compound & symmetry & system & theory & remark & result \\
\hline
Ti$_5$Si$_4$(021) slab & Pnma, no. 62 & - & r2SCAN & - & work function 4.10 eV \\
LaS$_2$ & Pnma, no. 62 & hydrogen in an interstitial position & HSE06 & - & transition level above valence band (+1/0) 1.29 eV; transition level below conduction band (+1/0) 0.02 eV \\
PbSc2RuO6 & R3 & +1% biaxial strain in the (0001) plane & PBEsol & - & density of states within about 0.2 eV of the Fermi level 0.473 states/eV per atom; spin polarisation near the Fermi level -98.59 %; largest spin moment on one atom 1.161 μB; energy relative to the unstrained cell 1.841 meV/atom; mean in-plane stress, positive in tension 2.424 GPa \\
CsSnI$_3$ & Pnma, no. 62 & - & r2SCAN+rVV10 & - & mean electron mass 0.25 m_e \\
P4/mbm Ta$_3$B$_2$(100) on I4$_1$/amd TbVO$_4$(110) & - & - & r2SCAN+rVV10 with HSE06 band edges & this method failed a lab check: a barrier's change between two metals on one substrate; 4f levels left out & electron barrier 0.41 eV; hole barrier 4.05 eV \\
Co$_7$Ir & P$\bar{6}$m2, no. 187 & - & r2SCAN & - & density of states within about 0.2 eV of the Fermi level 0.795 states/eV per atom; spin polarisation near the Fermi level -61.32 %; largest spin moment on one atom 1.888 μB \\
Ag$_4$O$_2$N$_2$S & Pna2$_1$, no. 33 & - & r2SCAN & - & hole mass (along c) 0.75 m_e; hole mass (along a) 1.2 m_e; hole mass (along b) 2.0 m_e \\
HfFeIr$_4$Zn$_2$ & P4/mmm, no. 123 & - & r2SCAN & - & field gradient's asymmetry (Hf) 0.00; field gradient's asymmetry (Fe) 0.00 \\
Rb$_2$Mg$_5$As$_4$ & Cmcm, no. 63 & magnesium-site lithium, Wyckoff position 4c at (0, 0.01, 0.25), growth conditions giving the defect its lowest formation energy & r2SCAN+rVV10 with HSE06 band edges & further charges may be stable & formation energy with Fermi level in mid gap 0.27 eV \\
TlAgMnI$_4$ & I$\bar{4}$, no. 82 & - & r2SCAN+U+rVV10 & - & energy above hull 73 meV/atom; density 5.43 g/cm³; formation energy with spin-orbit coupling -0.546 eV/atom \\
weberite Na$_2$CuInF$_7$ & - & - & r2SCAN+U & - & energy above hull 0.0 meV/atom; density 4.20 g/cm³ \\
BaRu$_4$Sn$_6$ & I$\bar{4}$2m, no. 121 & - & r2SCAN & metallic, and in good metals electrons carry most of the heat & bulk over shear modulus 1.90; longitudinal sound speed 4.73 km/s; transverse sound speed 2.63 km/s; mean sound speed 2.93 km/s; Debye temperature 311 K; minimum lattice thermal conductivity 0.71 W/(m K) \\
WC-type MoC & - & - & r2SCAN & - & highest phonon energy 90 meV \\
SmCoSi$_3$ & I4mm, no. 107 & - & r2SCAN & - & volume 15.9 Å³/atom \\
monolayer arsenene on Zn(0001) & - & - & r2SCAN+rVV10 & - & unrelaxed work of separation 0.504 J/m²; spacing 3.006 Å; work function of the contact 4.324 eV \\
Cs4Hg3F10 & I4/mmm & - & r2SCAN & - & mean electron mass 0.54 m_e \\
Ag2Te3 & Immm & - & r2SCAN+rVV10 & - & interband ε2 (3 eV) 2.5; interband ε2 (5 eV) 5.4 \\
BeP$_2$ & P4$_1$2$_1$2, no. 92 & - & r2SCAN & - & highest polar longitudinal frequency 628 cm-1 \\
Pd$_3$Pb$_3$Bi$_4$ & I$\bar{4}$3d, no. 220 & - & r2SCAN+rVV10 & - & net moment 0.00 μB/atom \\
Rb$_2$SiTe$_3$ & C2/m, no. 12 & - & r2SCAN+rVV10 & - & electron mass (along b) 0.57 m_e; electron mass (at 18° from [101]) 0.67 m_e; electron mass (at 3° from [10−1]) 2.2 m_e \\
Sr$_2$MgTaO$_6$ & Fm$\bar{3}$m, no. 225 & - & HSE06 & - & calculated gap of one spin 6.17 eV \\
Ca3VN3 & Cmcm & N vacancy, site 8g at 0.19 0.62 0.25 & r2SCAN with HSE06 band edges & - & emission width at 300 K (hole capture at charge 0) 0.34 eV \\
MgHfO$_3$ & R$\bar{3}$, no. 148 & - & r2SCAN & - & shear modulus 82.3 GPa; Young's modulus 211 GPa; Poisson ratio 0.28; density 7.27 g/cm³; hydrostatic bulk modulus 158 GPa; universal anisotropy index 0.32 \\
Cs$_2$AgLaBr$_6$ & Fm$\bar{3}$m, no. 225 & - & r2SCAN+rVV10 & - & energy above hull 31 meV/atom; cohesive energy 3.62 eV/atom; density 4.44 g/cm³ \\